Formula; Space group; System; Theory; Result
monoclinic MnPbSr2Br8; P2/m; -; r²SCAN+U+rVV10; maximum spin moment within an atomic sphere 4.59 Bohr magnetons
trigonal Sb4S3Se2Te; P3m1; -1.5% [1-100] uniaxial strain; HSE06+D3; "unit cell dimension a 3.935 Å; cell parameter along the c axis 19.75 Å; density ρ 5.393 g cm⁻³; mean NN distance 2.761 Å; min. S–1NN distance 2.618 Å; maximum first-shell S–neighbour separation r_max 2.901 Å"
Y3HfCo8; R3m; -; r²SCAN; "N(E_F) including spin-orbit coupling 0.70 per eV per atom; cohesive energy with SOC 4.72 eV atom⁻¹"
CaNiP2; I-4m2; -; r²SCAN; "magnitude of the Ni quadrupole coupling constant 2.69 MHz; position of the highest-frequency peak in the nickel NQR spectrum 1.34 MHz; main component V_zz of the EFG tensor at P 5.61 ×10²¹ V/m²; P-site field-gradient asymmetry parameter 0.06"